r²SCAN predicts that AuCu2Sc (#59) has an E above hull of 65 meV/atom, a cohesive energy per atom of 4.21 eV per atom, a D(EF) of 0.43 per eV per atom, an unenhanced Sommerfeld coefficient γ of 4.04 mJ/(mol K²), a density of 10.08 g/cc and a SOC-corrected formation energy of -0.416 eV per atom.
r²SCAN predicts that Y2Co5Ni5 (Pmmm) has an E above hull of 73 meV/atom, a cohesive energy per atom of 4.74 eV per atom, a D(EF) of 0.79 per eV per atom, an unenhanced Sommerfeld coefficient γ of 22.3 mJ/(mol K²) and a density of 7.80 g/cc.
r²SCAN gives Al8Mn4Hf (#139) an E above hull of 34 meV/atom, a cohesive energy per atom of 4.01 eV per atom, a D(EF) of 0.46 per eV per atom, an unenhanced Sommerfeld coefficient γ of 14.2 mJ/(mol K²), a density of 5.30 g/cc and a SOC-corrected formation energy of -0.316 eV per atom.
r²SCAN predicts that ZrMn6GaSn5 (P-6m2) has an E above hull of 18 meV/atom, a cohesive energy per atom of 3.56 eV per atom, a D(EF) of 0.57 per eV per atom, an unenhanced Sommerfeld coefficient γ of 17.3 mJ/(mol K²), a density of 7.63 g/cc and a SOC-corrected formation energy of -0.158 eV per atom.
r²SCAN predicts that Mo6WNb5 (#71) has an E above hull of 3 meV/atom, a cohesive energy per atom of 6.28 eV per atom, a D(EF) of 0.53 per eV per atom, an unenhanced Sommerfeld coefficient γ of 14.9 mJ/(mol K²), a density of 10.26 g/cc and a SOC-corrected formation energy of -0.122 eV per atom.
r²SCAN predicts that CuPd3Ca4 (#25) has an E above hull of 18 meV/atom, a cohesive energy per atom of 3.62 eV per atom, a D(EF) of 0.36 per eV per atom, an unenhanced Sommerfeld coefficient γ of 6.72 mJ/(mol K²) and a density of 4.83 g/cc.
r²SCAN gives CuPtMg2 (#119) an E above hull of 82 meV/atom, a cohesive energy per atom of 3.73 eV per atom, a D(EF) of 0.33 per eV per atom, an unenhanced Sommerfeld coefficient γ of 3.16 mJ/(mol K²), a density of 8.34 g/cc and a SOC-corrected formation energy of -0.457 eV per atom.
r²SCAN predicts that Zr3PdPt2ZnIn2 (Amm2) has an E above hull of 0.0 meV/atom, a cohesive energy per atom of 5.17 eV per atom, a D(EF) of 0.29 per eV per atom, an unenhanced Sommerfeld coefficient γ of 6.12 mJ/(mol K²), a density of 10.48 g/cc and a SOC-corrected formation energy of -0.858 eV per atom.
r²SCAN+rVV10 predicts that ZrPa3Cs3Te8 (#166) has an E above hull of 50 meV/atom, a cohesive energy per atom of 4.41 eV per atom, a D(EF) of 0.52 per eV per atom, an unenhanced Sommerfeld coefficient γ of 18.3 mJ/(mol K²), a density of 6.06 g/cc and a SOC-corrected formation energy of -1.138 eV per atom.
r²SCAN predicts that Au4MgY2La (#166) has an E above hull of 49 meV/atom, a cohesive energy per atom of 4.27 eV per atom, a D(EF) of 0.62 per eV per atom, an unenhanced Sommerfeld coefficient γ of 11.68 mJ/(mol K²), a density of 10.12 g/cc and a SOC-corrected formation energy of -0.848 eV per atom.
r²SCAN+rVV10 gives MoVTeSe3 (#156) an E above hull of 79 meV/atom, a cohesive energy per atom of 4.27 eV per atom, a D(EF) of 0.12 per eV per atom, an unenhanced Sommerfeld coefficient γ of 1.74 mJ/(mol K²), a density of 6.50 g/cc and a SOC-corrected formation energy of -0.671 eV per atom.
r²SCAN gives InPtSr2 (#38) an E above hull of 77 meV/atom, a cohesive energy per atom of 3.60 eV per atom, a D(EF) of 0.63 per eV per atom, an unenhanced Sommerfeld coefficient γ of 5.96 mJ/(mol K²), a density of 6.43 g/cc and a SOC-corrected formation energy of -0.661 eV per atom.
r²SCAN predicts that Ce3Au6Sn5 (Pmmn) has an E above hull of 0.0 meV/atom, a cohesive energy per atom of 4.13 eV per atom, a D(EF) of 0.41 per eV per atom, an unenhanced Sommerfeld coefficient γ of 13.4 mJ/(mol K²), a density of 11.17 g/cc and a SOC-corrected formation energy of -0.651 eV per atom.
r²SCAN gives Mo6NiTe8 (#1) an E above hull of 0.0 meV/atom, a cohesive energy per atom of 4.06 eV per atom, a D(EF) of 0.23 per eV per atom, an unenhanced Sommerfeld coefficient γ of 8.2 mJ/(mol K²), a density of 7.42 g/cc and a SOC-corrected formation energy of -0.279 eV per atom.
r²SCAN predicts that AuMn2Se4 (#227) has an E above hull of 42 meV/atom, a cohesive energy per atom of 3.41 eV per atom, a D(EF) of 0.45 per eV per atom, an unenhanced Sommerfeld coefficient γ of 7.42 mJ/(mol K²), a density of 6.71 g/cc and a SOC-corrected formation energy of -0.551 eV per atom.
r²SCAN gives Zn2Ca6N (#225) an E above hull of 33 meV/atom, a cohesive energy per atom of 2.63 eV per atom, a D(EF) of 0.60 per eV per atom, an unenhanced Sommerfeld coefficient γ of 12.78 mJ/(mol K²) and a density of 2.61 g/cc.